Computed values

PET-OMAD-S (machine-learned potential) predicts that face-centered cubic Li has a unit cell volume (4 atoms) of 80.89 Å³.
r²SCAN+U predicts that NaCo2AlF8 in P2/m, monoclinic has a unit cell volume (12 atoms) of 137.5 Å³.
r²SCAN+U gives CrPaOsO6 in P-31c, trigonal a unit cell volume (Z = 2) of 208.3 Å³ and a volume per atom of 11.57 Å³.
Stillinger-Weber (force field) predicts that Cd5S2Te3 in I-4m2, tetragonal has a unit cell volume of 601.9 Å³, a number of formula units Z of 2 and a volume per atom of 30.10 Å³.
r2SCAN predicts that Ti3N4 in Cmcm, orthorhombic has a unit cell volume of 273.0 Å³ and a number of atoms in the cell of 28.
r²SCAN+rVV10 gives Lu2Se3 in C2/m a unit cell volume (20 atoms) of 485.8 Å³ and a volume per atom of 24.29 Å³.
r²SCAN+rVV10 gives C2H4N4O in P2_1/c, monoclinic a unit cell volume of 412.3 Å³ and a number of formula units Z of 4.
PET-OMAD-S (machine-learned potential) gives GePbSi2C3Sn in Cm, monoclinic a unit cell volume (16 atoms) of 252.3 Å³ and a volume per atom of 15.77 Å³.
r²SCAN+rVV10 predicts that Y3SbTe2 in Immm has a unit cell volume (Z = 2) of 350.2 Å³.
rev-vdW-DF2 predicts that FePSe4 in C2/m, monoclinic has a unit cell volume of 240.2 Å³, a number of atoms in the cell of 12 and a volume per atom of 20.02 Å³.
r2SCAN gives Al2Hf5N3 in R-3m, rhombohedral a unit cell volume (hexagonal axes, Z = 3) of 443.7 Å³.
r²SCAN+D3(BJ) gives Kr in Fm-3m a unit cell volume of 185.3 Å³, a number of atoms in the cell of 4 and a volume per atom of 46.32 Å³.
r²SCAN+U gives NaSr5Ni5O15 in P1, triclinic a unit cell volume (Z = 1) of 318.5 Å³.
r²SCAN+rVV10 gives Nd2Zn2I in P6_3/mmc, hexagonal a unit cell volume of 266.0 Å³ and a number of formula units Z of 2.
r²SCAN+rVV10 gives ScPt5P in P4/mmm, tetragonal a unit cell volume (Z = 1) of 108.3 Å³.
PBEsol+U predicts that NaNbO3 in Pm-3m, cubic has a unit cell volume (5 atoms) of 61.22 Å³.
SevenNet-0 (machine-learned potential) predicts that Sn8S2Se3Te3 in Pmm2, orthorhombic has a unit cell volume of 477.8 Å³ and a number of formula units Z of 1.
HSE06 predicts that Na3Li3Lu4O9 in R3m, rhombohedral has a unit cell volume (hexagonal axes) of 714.8 Å³ and a number of atoms in the cell of 57.
PBEsol gives VNiBi in P63/mmc (remark: not the ground state) a unit cell volume of 94.52 Å³ and a number of atoms in the cell of 6.
PBE gives Pb2HgS2Te in P3m1, trigonal a unit cell volume (6 atoms) of 201.3 Å³.
optB88-vdW gives K2InF5 in P4/mmm, tetragonal a unit cell volume (8 atoms) of 157.3 Å³.
HSE06+D3 predicts that (Se4)(SO3F)2 in C2/m, monoclinic has a unit cell volume (28 atoms) of 493.9 Å³ and a volume per atom of 17.64 Å³.
PET-OMat-S (machine-learned potential) gives CGeSi6 in Amm2, orthorhombic a unit cell volume of 286.5 Å³ and a number of atoms in the cell of 16.
PBEsol predicts that Nb3CN in R3m, rhombohedral has a unit cell volume (hexagonal axes, Z = 3) of 186.8 Å³.
r2SCAN predicts that Pd5Cu3 in Fmmm, orthorhombic has a unit cell volume (32 atoms) of 440.0 Å³ and a volume per atom of 13.75 Å³.
HSE06 gives CsCdI3 in Cmmm a unit cell volume of 1067 Å³ and a number of atoms in the cell of 20.
r2SCAN predicts that Ba2AuCu in R3m has a unit cell volume (hexagonal axes) of 459.9 Å³, a number of formula units Z of 3 and a volume per atom of 38.32 Å³.
r²SCAN+rVV10 gives NaReCl6 in C2/m a unit cell volume of 398.6 Å³ and a number of formula units Z of 2.
RPBE predicts that BaCuSeF in P4/nmm has a unit cell volume (8 atoms) of 175.0 Å³.
r²SCAN+U+rVV10 gives CsLiVCl6 in P312 a unit cell volume (Z = 1) of 264.2 Å³ and a volume per atom of 29.36 Å³.
EAM (force field) predicts that NiAg in Pm-3m, cubic has a unit cell volume (2 atoms) of 28.91 Å³.
r2SCAN gives In6N2P3As in P3m1, trigonal a unit cell volume (12 atoms) of 271.0 Å³ and a volume per atom of 22.58 Å³.